First-principles data

Q: What does r2SCAN give for NiAu3 in No. 129?
A: The modulus of elasticity in shear is 24 GPa and the Young modulus is 69 GPa.